crystal & space group & case & theory & remark & theoretical band gap [eV] & experiment \\
\hline
titanium diboride & R-3m & - & DFT-PBEsol & - & 0.00 & TiB2 (P6/mmm): band gap = 0 eV (a metal, no gap) \\
TaSeS & R3m & - & r2SCAN+rVV10 & - & 0.00 & TaSeS (1T, P-3m1): band gap = 0 eV (a metal, no gap) \\
InAg2SeS2 & Cc & +1% equibiaxial strain in (001) & WC & - & 0.00 & - \\
SnClI & Pnma & -1% uniaxial strain along [010] & HSE06@PBE & - & 3.14 & - \\
ordered Sr1.5Ca0.5Au3Ag & F222 & - & DFT (r2SCAN) & - & 0.00 & - \\
rock-salt silver chloride & Fm-3m & r2SCAN-optimized structure & TASK & - & 2.58 & band gap = 3.25 eV (rock salt, indirect) \\
Mo2TiWTe8 & Pmm2 & pressurized to 1.5 GPa & hybrid DFT (HSE06) & - & 0.00 & - \\
MgO & Fm-3m & +0.5% uniaxial strain along [111] & LC-ωPBE & - & 12.26 & unstrained MgO (Fm-3m): band gap = 7.7 eV (approximate) \\
L12 Ir3Ta & - & - & DFT (r2SCAN) & - & 0.00 & - \\
YbPbBa2O6 & P-1 & - & hybrid DFT (HSE06) & HSE06 closes the semilocal gap, though in our runs on magnetic salts it nearly always widened so narrow a gap, so its electrons may have settled in another state & 0.00 & - \\
AgAl & P213 & - & DFT (LDA) & - & 0.00 & - \\
CsCl-type CsI & Pm-3m & on the r2SCAN+rVV10 structure & HSE06, changed by as much as spin-orbit coupling changes the semilocal one & - & 4.72 & band gap = 6.4 eV \\